First-principles data

| crystal | symmetry | functional | field gradient's asymmetry (La) | field gradient Vzz (Rh) [×10²¹ V/m²] | field gradient's asymmetry (Rh) |
|---|---|---|---|---|---|
| LaRhAuSi2 | I-4m2 | r2SCAN | 0.00 | -1.76 | 0.00 |